Calculated properties

According to r2SCAN, the 237Np Mössbauer spectrum of CaInNpCl6 [P-31c] has a Np isomer shift δ (vs. NpAl2) of 29 mm/s.
At the r2SCAN+rVV10 level, the 237Np Mössbauer spectrum of Sr2UNpS6 [P2_1/c] shows a Np isomer shift δ (vs. NpAl2) of -4 mm/s.
According to r2SCAN+rVV10, the 237Np Mössbauer spectrum of NpB2O6 [C2] has a Np isomer shift δ (vs. NpAl2) of -43 mm/s.
At the r2SCAN level, the 237Np Mössbauer spectrum of RbNpF6 [R-3] shows a Np isomer shift δ (vs. NpAl2) of -39 mm/s.
According to r2SCAN+rVV10, the 237Np Mössbauer spectrum of Np(BH4)4 [P4_2/nmc] has a Np isomer shift δ (vs. NpAl2) of -8 mm/s.